Calculated properties

With HSE06, we obtain for eta-Ti<sub>3</sub>N<sub>2</sub> a theoretical band gap of 0.0 eV.